Computed values

Within r2SCAN meta-GGA, Ni<sub>2</sub>Mg<sub>5</sub>Y (Immm) is found to have an energy width ΔE of the hyperbolic window of 0.00 eV and an absorptive part ε<sub>2</sub> of the interband dielectric function averaged from 800 to 2500 nm of 38.

Pd<sub>2</sub>SrGe<sub>2</sub> (I4/mmm) was studied in r2SCAN meta-GGA, where its energy width ΔE of the hyperbolic window equals 0.00 eV and its absorptive part ε<sub>2</sub> of the interband dielectric function averaged from 800 to 2500 nm equals 19.

Within r2SCAN meta-GGA, Sn<sub>4</sub>Pt<sub>3</sub>IrBa<sub>2</sub> (P-4m2) is found to have an energy width ΔE of the hyperbolic window of 0.00 eV and an absorptive part ε<sub>2</sub> of the interband dielectric function averaged from 800 to 2500 nm of 35.

Rh<sub>2</sub>Nb<sub>6</sub>Ta (C2/m) was studied in r2SCAN meta-GGA, where its energy width ΔE of the hyperbolic window equals 0.00 eV and its absorptive part ε<sub>2</sub> of the interband dielectric function averaged from 800 to 2500 nm equals 78.

Within r2SCAN meta-GGA, SnGa<sub>3</sub>In<sub>6</sub> (R32) is found to have an energy width ΔE of the hyperbolic window of 0.00 eV and an absorptive part ε<sub>2</sub> of the interband dielectric function averaged from 800 to 2500 nm of 93.

PtLaCaSr<sub>2</sub> (P4/mmm) was studied in r2SCAN meta-GGA, where its energy width ΔE of the hyperbolic window equals 0.00 eV and its absorptive part ε<sub>2</sub> of the interband dielectric function averaged from 800 to 2500 nm equals 28.

BiPt<sub>2</sub>Sc<sub>2</sub> (P4/mbm) was studied in r2SCAN meta-GGA, where its energy width ΔE of the hyperbolic window equals 0.00 eV and its absorptive part ε<sub>2</sub> of the interband dielectric function averaged from 800 to 2500 nm equals 39.

PdAu4Zn5 (P4/mmm) was studied in r2SCAN meta-GGA, where its energy width ΔE of the hyperbolic window equals 0.00 eV and its absorptive part ε<sub>2</sub> of the interband dielectric function averaged from 800 to 2500 nm equals 20.

AgCuY<sub>4</sub> (P4/mmm) was studied in r2SCAN meta-GGA, where its energy width ΔE of the hyperbolic window equals 0.00 eV and its absorptive part ε<sub>2</sub> of the interband dielectric function averaged from 800 to 2500 nm equals 36.

Within r2SCAN+rVV10, Y<sub>5</sub>SiSe<sub>5</sub> (C2/m) is found to have an energy width ΔE of the hyperbolic window of 0.18 eV and an absorptive part ε<sub>2</sub> of the interband dielectric function averaged from 800 to 2500 nm of 1.9.

Sn<sub>2</sub>Ga<sub>7</sub>In<sub>3</sub> (P2/m) was studied in r2SCAN meta-GGA, where its energy width ΔE of the hyperbolic window equals 0.00 eV and its absorptive part ε<sub>2</sub> of the interband dielectric function averaged from 800 to 2500 nm equals 87.

Within r2SCAN meta-GGA, YPd6P4 (P-6m2) is found to have an energy width ΔE of the hyperbolic window of 0.00 eV and an absorptive part ε<sub>2</sub> of the interband dielectric function averaged from 800 to 2500 nm of 39.